First-principles data

Compound & Space group & Case & Theory & Remark & Binding energy (positive if they attract) (Sr_Hf(-2) + Ta_Hf(-4) → Sr_Hf–Ta_Hf(-6)) [eV] \\
\hline
orthorhombic hafnia & Pca2$_1$ & Sr$_\text{Hf}$-Ta$_\text{Hf}$ & DFT-r2SCAN & some electrons of Sr_Hf–Ta_Hf(-6) may be the host's own; Sr_Hf–Ta_Hf(-6) may not be converged; some electrons of Ta_Hf(-4) may be the host's own & -0.91 \\